{"compound": "rhombohedral Sc4RhNi2Zn", "space_group": "#166", "method": "DFT-LDA", "remark": "doubtful: it includes the strain energy of another functional's geometry", "formation energy [eV per atom]": -0.6}